DFT results

crystal & symmetry & system & functional & remark & result & expt. \\
\hline
tetragonal SmSF & P4/nmm & holes & r²SCAN+SOC & - & largest ratio of power factor to scattering time at 300 K with a thermopower of at least 100 μV/K in magnitude 7.5 ×10¹⁰ W/(m K² s) & - \\
melt-quenched amorphous ZrLaHfTiO$_{x}$ (Zr:La:Hf:Ti = 53:23:12:12) & - & - & r²SCAN+rVV10 & a learned potential made the glass & k$_{min}$(300 K) in the Cahill-Pohl model 0.94 W/(m·K); Cahill–Pohl κ$_{min}$(T → ∞) 1.1 W/(m·K); v$_{L}$ 5.34 km/s; v$_{T}$ 2.71 km/s & - \\
orthorhombic La$_{2}$ZrTe$_{5}$ & Pnma & - & HSE06 & - & calculated band gap 0.85 eV & - \\
monoclinic NaLiCeS$_{3}$ & P2$_{1}$/m & - & r²SCAN & - & electron effective mass along [010] 34 mₑ & - \\
cubic potassium auride oxide (K$_{3}$AuO) & Pm-3m & - & r²SCAN+rVV10 & - & F$_{vib}$(50 K) 20 meV/atom; F$_{vib}$(100 K) 12 meV/atom; F$_{vib}$(200 K) -20 meV/atom; F$_{vib}$(298 K) -63 meV/atom; F$_{vib}$(600 K) -237 meV/atom; F$_{vib}$(1000 K) -528 meV/atom & - \\
orthorhombic strontium trisulfide (SrS$_{3}$) & Aea2 & - & DD-RSH-CAM & - & calculated minimum direct band gap 2.764 eV & - \\
monoclinic MgGaSiN$_{3}$ & Cc & -1% equibiaxial strain in (001) & r²SCAN & - & average electron effective mass 0.32 mₑ & - \\
rhombohedral BiSbTe$_{3}$ & R3m & evaluated at temperature T = 600 K & r²SCAN+rVV10 & - & third-order force as a percentage of the second-order force for classical thermal displacements 29; percent of heat-carrying phonon scattering due to four-phonon processes 14; coherence contribution to lattice thermal conductivity in percent 20 & - \\
tetragonal NbNi$_{9}$Cu$_{2}$ & P4/mmm & - & r²SCAN & - & magnetic moment on the niobium atom -0.06 Bohr magnetons; magnetic moment on the copper atom 0.05 Bohr magnetons & - \\
ThCu5Sb3 & Cmcm & - & r²SCAN+rVV10 & - & magnetic moment 0.00 μB/atom & - \\
monoclinic Ba$_{4}$Mn$_{3}$PuO$_{12}$ & C2/m & - & r²SCAN+U & - & mean atoms-in-molecules (AIM) charge on Ba 1.61 e; mean atoms-in-molecules (AIM) charge on Mn 1.95 e; mean atoms-in-molecules (AIM) charge on Pu 2.42 e; mean atoms-in-molecules (AIM) charge on O -1.23 e & - \\
monoclinic ZrNi$_{3}$Si$_{2}$ & C2/m & - & PET-OMat-S (machine-learned potential) & - & average volume per atom 13.2 Å3/atom & - \\
orthorhombic Y$_{2}$Mn$_{3}$Al$_{9}$ & Cmcm & - & r²SCAN & - & magnetic moment on the yttrium atom -0.16 Bohr magnetons & - \\
rhombohedral ordered Ta$_{0.5}$Nb$_{0.5}$C & R-3m & - & r²SCAN+rVV10 & - & average volume per atom 11.1 Å3/atom & - \\
Na3BP2O8 & C2/c & - & r²SCAN & - & number of 2p electrons per boron atom in filled states 1.1; mean energy of the filled boron 2p states measured from the valence band edge -6.51 eV; number of 3p electrons per phosphorus atom in filled states 1.1; mean energy of the filled phosphorus 3p states measured from the valence band edge -4.94 eV; number of 2p electrons per oxygen atom in filled states 5.0; mean energy of the filled oxygen 2p states measured from the valence band edge -2.60 eV & - \\
orthorhombic Rb$_{2}$KPdO$_{2}$ & Pnnm & - & r²SCAN+rVV10 & - & T$_{N}$ 4.1 K; magnetic transition temperature from mean-field theory (MFT) 9.3 K; Weiss constant θ -6.3 K; width of the magnon spectrum 5.1 meV; largest spin-wave velocity 2.7 km/s & - \\
orthorhombic Rb$_{2}$WF$_{8}$ & Imm2 & - & r²SCAN & - & average Bader volume per Rb atom 25.9 Å3; average Bader volume per W atom 7.7 Å3; average Bader volume per F atom 14.4 Å3 & - \\
sodium sulfate-III & - & - & r²SCAN & - & elastic stiffness constant C$_{11}$ 88.7 GPa; elastic stiffness constant C$_{12}$ 15.0 GPa; elastic stiffness constant C$_{13}$ 32.6 GPa; elastic stiffness constant C$_{22}$ 97.1 GPa; elastic stiffness constant C$_{23}$ 30.6 GPa; elastic stiffness constant C$_{33}$ 105 GPa & - \\
orthorhombic Sc$_{3}$Ge$_{4}$ & Cmcm & - & r²SCAN & - & average volume per atom 19.0 Å3/atom & - \\
SrRuO3 & I4/mcm & -2% uniaxial strain along [001] & HSE06 & - & calculated band gap 0.00 eV & unstrained SrRuO3 (Pnma): band gap = 0 eV (a metal, no gap) \\
orthorhombic manganese(III) fluoride (MnF$_{3}$) & Pbam & - & HSE06 & - & calculated E$_{g}$^dir 3.32 eV & - \\
orthorhombic lithium orthothioborate (Li$_{3}$BS$_{3}$) & Pnma & $\mathrm{Ce_{Li}}$, crystallographic site 8d, x/a = 0.17, y/b = 0.51, z/c = 0.6 & HSE06 & - & (1+/2+) CTL above the VBM 2.35 eV; (1+/2+) CTL below the CBM 1.78 eV; (0/1+) CTL above the VBM 3.00 eV; (0/1+) CTL below the CBM 1.13 eV; (1−/0) CTL above the VBM 3.65 eV; (1−/0) CTL below the CBM 0.48 eV & - \\
6H hexagonal perovskite Ba$_{3}$SrTa$_{2}$O$_{9}$ & - & - & r²SCAN & - & percent change in lattice parameter a per 1% change in volume 0.21; percentage change in lattice constant c for a volume change of 1% 0.58 & - \\
CaMg2WN4 & Pmn21 & - & r²SCAN shifted to the HSE06 gap & - & optical absorption edge at 1 μm⁻¹ (direct transitions only) 4.72 eV; calculated E$_{onset}$ − E$_{g}$ 0.33 eV; optical absorption edge at 10 μm⁻¹ (direct transitions only) 4.82 eV; α$_{dir}$(589 nm) 0.00 per μm; ideal PCE at 0.5 μm absorber thickness (direct transitions only) 0.0 % & - \\
La$_{2}$Si$_{2}$O$_{7}$ (011) on a Si (110) substrate & - & - & r²SCAN+rVV10 with HSE06 band edges & - & valence band step from the substrate to the film -2.55 eV; conduction band step from the substrate to the film 3.28 eV & - \\
tetragonal BaMg$_{2}$Ag$_{4}$ & I4/mmm & (100) face, outermost layer 2 Ag, subsurface BaMg$_{2}$ & r²SCAN & - & E$_{vac}$ − E$_{F}$ 3.80 eV & - \\
Zn0.5Cd0.5Se/MgS0.4375Se0.5625 on Zn0.625Cd0.375Se(001) & - & - & HSE06+SOC & - & conduction band step from the first layer to the second layer 0.978 eV; valence band step from the second layer to the first layer 1.06 eV; calculated E$_{g}$(first layer) 1.74 eV; calculated E$_{g}$(second layer) 3.79 eV & - \\
monoclinic MgPu$_{2}$I$_{6}$ & C2/m & - & r²SCAN+rVV10 & - & magnetic moment on the plutonium atom 5.39 Bohr magnetons & - \\
monoclinic Cs$_{2}$Gd$_{4}$Cu$_{4}$S$_{9}$ & C2/m & - & r²SCAN & - & maximum on-site magnetic moment 6.96 Bohr magnetons; magnetisation μ$_{0M}$ 0.00 T; energy change from FM to the most stable non-FM ordering -3 meV per magnetic atom & - \\
melt-quenched amorphous gallium aluminum oxide (Al/(Ga+Al) = 0.26) & - & - & r²SCAN+rVV10 & a learned potential made the glass & density (d) 4.824 g/cc; Young's modulus of elasticity 132.163 GPa; average coordination number of the cations 4.596; average bond length 1.873 Å; formation energy -2.318 eV per atom & - \\
brannerite-type cadmium metavanadate & C2/m & $\mathrm{Ni_{V}}$ & r²SCAN with HSE06 band edges & - & (1+/2+) CTL above the VBM 0.42 eV; (1+/2+) CTL below the CBM 3.27 eV; (0/1+) CTL above the VBM 1.52 eV; (0/1+) CTL below the CBM 2.17 eV; (1−/0) CTL above the VBM 1.84 eV; (1−/0) CTL below the CBM 1.85 eV & - \\
rhombohedral AgCd$_{26}$Se$_{26}$At & R3m & - & HSEsol & - & theoretical density 5.76 g/cc; ΔE vs. competing phases 11 meV/atom & - \\